According to r²SCAN, BBi2Sc6 in Fm-3m has a magnetic transition temperature from mean-field theory (MFT) of 606 K, a TCW of 606 K and a magnon bandwidth W of 620 meV.
According to r²SCAN+SOC, MoNW in P4/nmm has a volume per atom of 11.9 Å3/atom.
At the r²SCAN level, Mo5TaW2 in I4/mmm (remark: metallic, and in good metals electrons carry most of the heat) shows an electronic thermal conductivity from the Wiedemann–Franz law at 300 K of 160 W/(m·K), a Pugh's ratio B/G of 2.14, a longitudinal speed of sound of 5.80 km s⁻¹, a transverse sound velocity of 3.11 km s⁻¹, an average speed of sound of 3.47 km s⁻¹, a Debye temperature θD of 411 K and a minimum lattice thermal conductivity κ_min of 1.1 W/(m·K).
At the r²SCAN level, AlAsNi14 in P4/mmm shows a ρλ along the worst axis of 12.2 ×10⁻¹⁶ Ω m² and a degree of transport spin polarisation of 38 %.
According to HSE06, AuCaSbSr in F-43m has a volume per atom of 28.8 Å3/atom.
According to r²SCAN, ordered SrCuSb0.5P0.5 in P-6m2 has a Pugh's ratio B/G of 1.60, a longitudinal speed of sound of 4.56 km s⁻¹, a transverse sound velocity of 2.66 km s⁻¹, an average speed of sound of 2.95 km s⁻¹, a Debye temperature θD of 307 K and a minimum lattice thermal conductivity κ_min of 0.67 W/(m·K).
According to PET-OMat-S (machine-learned potential), Br6Rb2S in Fm-3m has a lowest optical phonon frequency at Γ (imaginary shown as negative) of 16.27 cm^-1.
At the r²SCAN level, Li9Mg3(PO4)4F3 in P63 shows a formation energy relative to the convex hull of 8 meV per atom, a cohesive energy of the solid of 5.11 eV per atom and a mass density of 2.76 g cm⁻³.
According to r²SCAN+U, FeCrTeO6 in P42nm has an rms atomic displacement of iron per Cartesian direction at 0 K of 0.038 Å, an rms atomic displacement of chromium per Cartesian direction at 0 K of 0.035 Å, an rms atomic displacement of tellurium per Cartesian direction at 0 K of 0.027 Å and an rms atomic displacement of oxygen per Cartesian direction at 0 K of 0.052 Å.
At the r²SCAN+rVV10 level, MgSe (100) (Fm-3m) with a LaFeO3 (001) (Pnma) overlayer shows a work of separation W_sep of 1.01 J/m2, a minimum atom–atom distance between film and substrate of 2.02 Å and an interfacial dipole of -0.82 eV.
At the r²SCAN level, BaCaCuGeSi2 in Fmmm shows a main component Vzz of the EFG tensor at Ge of -5.67 ×10²¹ V/m², a germanium electric field gradient (EFG) asymmetry parameter of 0.80, a magnitude of the Ge quadrupole coupling constant of 26.9 MHz, a highest pure quadrupole resonance frequency of germanium of 4.24 MHz, a main component Vzz of the EFG tensor at Si of -2.59 ×10²¹ V/m² and a silicon electric field gradient (EFG) asymmetry parameter of 0.48.
At the HSE06+BSE level, Ba2GaO6Ta in Fm-3m shows an exciton binding energy (lowest direct state) of 1.009 eV and a n(589 nm) with excitonic effects of 2.166.
According to r²SCAN, Al5Pd3Y2 in Ibam (remark: metallic, and in good metals electrons carry most of the heat) has a Pugh's ratio B/G of 2.55, a longitudinal speed of sound of 5.38 km s⁻¹, a transverse sound velocity of 2.73 km s⁻¹, an average speed of sound of 3.06 km s⁻¹, a Debye temperature θD of 345 K and a minimum lattice thermal conductivity κ_min of 0.86 W/(m·K).
At the r²SCAN level, GaMnNd3S7 in P63 shows a shortest Ga–S distance of 2.24 Å, a shortest Mn–S distance of 2.53 Å and a shortest Nd–S distance of 2.84 Å.
According to r²SCAN with spin–orbit coupling, free carriers (electrons) in Cd2H2O6S in C2/c has a thermoelectric power (TEP) at 600 K with doping of 1e+18 per cubic centimetre of -474 μV K⁻¹, a thermoelectric power (TEP) at 600 K with doping of 1e+19 per cubic centimetre of -279 μV K⁻¹ and a thermoelectric power (TEP) at 600 K with doping of 1e+20 per cubic centimetre of -110 μV K⁻¹.
According to HSE06, the Sc 2p3/2 level in AlS5ScSr2 in Cmc21 has a binding energy EB (E_VBM = 0) of 398.95 eV.